[DFT (r2SCAN)] Zr5FeSn3 (P63/mcm): Fermi-level density of states = 0.59 per eV per atom
[DFT (r2SCAN)] LuScIn (P63/mmc): Fermi-level density of states = 0.91 per eV per atom
[DFT (r2SCAN)] Zr8C5 (R-3m): Fermi-level density of states = 0.30 per eV per atom
[DFT (r2SCAN)] Rh3Al (I4/mmm): Fermi-level density of states = 0.66 per eV per atom
[DFT (r2SCAN)] NiRhSi (Pnma): Fermi-level density of states = 0.63 per eV per atom
[r2SCAN+rVV10] PtTe2Br (C2/m): Fermi-level density of states = 0.40 per eV per atom
[DFT (r2SCAN)] Cu4AlS4 (I-42m): Fermi-level density of states = 0.39 per eV per atom
[DFT (r2SCAN)] CaPd6Sb4 (P-6m2): Fermi-level density of states = 0.38 per eV per atom
[DFT (r2SCAN)] Y5Mg4Zr (P4/mmm): Fermi-level density of states = 0.79 per eV per atom
[DFT (r2SCAN)] HfAgZn (P4/nmm): Fermi-level density of states = 0.44 per eV per atom
[r2SCAN+rVV10] Ag5PdTe6 (C2/m): Fermi-level density of states = 0.49 per eV per atom
[r2SCAN+rVV10] La3Ge3Br2 (C2/m): Fermi-level density of states = 0.27 per eV per atom
[DFT (r2SCAN)] Na4CeIn3S8 (R-3m): Fermi-level density of states = 0.14 per eV per atom
[DFT (r2SCAN)] Ni3PdCu (C2/m): Fermi-level density of states = 0.96 per eV per atom
[DFT (r2SCAN)] Mg2AgGe (P4/mmm): Fermi-level density of states = 0.28 per eV per atom
[r2SCAN+rVV10] Rb4LiPa3Te8 (R-3m): Fermi-level density of states = 0.45 per eV per atom
[DFT (r2SCAN)] Sc3VPt12 (P4/mmm): Fermi-level density of states = 0.67 per eV per atom
[DFT (r2SCAN)] HfZrSb (P4/nmm): Fermi-level density of states = 0.64 per eV per atom
[DFT (r2SCAN)] Ti4PdPt (P4/mmm): Fermi-level density of states = 0.53 per eV per atom
[DFT (r2SCAN)] YbRh2 (Fd-3m): Fermi-level density of states = 2.00 per eV per atom
[DFT (r2SCAN)] Y2CuB2 (Cmmm): Fermi-level density of states = 0.63 per eV per atom
[DFT (r2SCAN)] V7Au (I4/mmm): Fermi-level density of states = 0.68 per eV per atom
[DFT (r2SCAN)] Y2Ga3Ge2 (C2/m): Fermi-level density of states = 0.28 per eV per atom
[DFT (r2SCAN)] HfZrTiNi4As4 (Pm): Fermi-level density of states = 0.20 per eV per atom